{"compound": "AuCoNbZn", "space_group": "P4mm, #99", "method": "r2SCAN", "volume-normalized absorption cross section of a small nanosphere in water (400–700 nm) [μm²/μm³]": 15, "volume-normalized absorption cross section of a small nanosphere in water (700–1350 nm) [μm²/μm³]": 4.6}
{"compound": "CuNiY", "space_group": "P-6m2, #187", "method": "r2SCAN", "volume-normalized absorption cross section of a small nanosphere in water (400–700 nm) [μm²/μm³]": 16, "volume-normalized absorption cross section of a small nanosphere in water (700–1350 nm) [μm²/μm³]": 5.3}
{"compound": "MoSi", "space_group": "Pnma, #62", "method": "r2SCAN", "volume-normalized absorption cross section of a small nanosphere in water (400–700 nm) [μm²/μm³]": 10, "volume-normalized absorption cross section of a small nanosphere in water (700–1350 nm) [μm²/μm³]": 3.0}
{"compound": "NbRhCu", "space_group": "I4mm", "method": "r2SCAN", "volume-normalized absorption cross section of a small nanosphere in water (400–700 nm) [μm²/μm³]": 8.1, "volume-normalized absorption cross section of a small nanosphere in water (700–1350 nm) [μm²/μm³]": 4.2}